Calculated properties

formula  symmetry  theory  result
Li2Zr3N4  R-3m  DFT-r2SCAN  unit cell volume (hexagonal axes) 296.5 Å³; number of formula units Z 3; volume per atom 10.98 Å³
ZrTa3W8  P3m1  DFT-HSE06  unit cell volume 210.6 Å³; number of atoms in the cell 12